First-principles data

monoclinic YSb3Se6 (Pm) | r2SCAN | modulus of rigidity (G) 11 GPa | Young modulus 27 GPa
tetragonal KN3 (I4/mcm), p-type conduction | r²SCAN with spin–orbit coupling | thermoelectric power at 600 K and a carrier density of 1e+18 cm⁻³ 723 μV/K | thermoelectric power at 600 K and a carrier density of 1e+19 cm⁻³ 525 μV/K | thermoelectric power at 600 K and a carrier density of 1e+20 cm⁻³ 330 μV/K | thermoelectric power at 600 K and a carrier density of 1e+21 cm⁻³ 154 μV/K
tetragonal Mn3Fe3Pt2Ni2 (P4mm), at 1.5 GPa | PBEsol | volume change -0.794 %
tetragonal Ti3Pt4Bi2Sb2 (I-42m) | r2SCAN | band center of the strongest IR absorption 228 cm^-1 | intensity of the strongest IR band 757 km/mol | sum of IR intensities 2205 km/mol | highest polar longitudinal optical phonon frequency 264 cm^-1
cubic YIr2(111) grown on face-centered cubic Rh(111) | r²SCAN+rVV10 | work of separation (WoS) 4.37 J/m2 | minimum interfacial distance 2.44 Å | ΔΦ (YIr2 relative to Rh) -1.37 eV
Cu2ZnSnSe2S2 (Pmn21) | r2SCAN | D_calc 5.170 g/cc | mean nearest-neighbor separation 2.347 Å | lattice parameter a 7.765 Å | lattice constant b 6.802 Å | lattice constant c 6.485 Å | mean bond length at the S site for 4-fold coordination 2.348 Å
monoclinic Ba6BiSb2I3 (C2/m) | r²SCAN+rVV10 | magnitude of the Sb quadrupole coupling constant 67.2 MHz | highest Sb NQR frequency 20.2 MHz
monoclinic Bi2O2(SO4) (C2/c) | r2SCAN | theoretical SOC-corrected minimum direct gap 3.16 eV
hexagonal Hf2TiSnC2 (P6_3/mmc) | r2SCAN | atomic volume 14.9 Å³/atom
monoclinic LiCaLaWO6 (P2_1) | r2SCAN | net spin moment 0.00 μ_B/atom
Ba4PuNb3O12 (Im-3m) | r²SCAN+U | magnitude of the Nb quadrupole coupling constant 115 MHz | highest Nb NQR frequency 19.1 MHz
hexagonal MgCo6P4 (P-6m2) | PBEsol+DMFT | largest lasting magnetic moment of any d shell in the paramagnetic regime 0.163 μB | largest instantaneous d-shell magnetic moment 1.369 μB | QP mass enhancement 1.359
ScCrAs2 (R-3m) | r2SCAN | plasma frequency 2.80 eV | vF,rms 7.17 ×10⁵ m/s | λ × ρ0 46.7 ×10⁻¹⁶ Ω m² | smallest intraband plasma frequency 2.77 eV | Drude plasma energy (maximum over directions) 2.84 eV | ρλ along the most favorable axis 44.9 ×10⁻¹⁶ Ω m²
Sc4PSe2S (P2/m) | r2SCAN (remark: metallic, and in good metals electrons carry most of the heat) | B/G ratio 1.57 | speed of longitudinal sound waves 6.35 km/s | shear sound velocity 3.72 km/s | Debye velocity 4.13 km/s | Debye temperature 458 K | minimum lattice thermal conductivity κ_min 1.1 W/mK
eulytine (Bi4Si3O12) | r2SCAN | K0 65 GPa
orthorhombic TaCoRhCu (Pmmm) | r2SCAN | color coordinate L* 82 | a* 1 | b* value 0.00 | colour coordinate C* (CIELAB) 1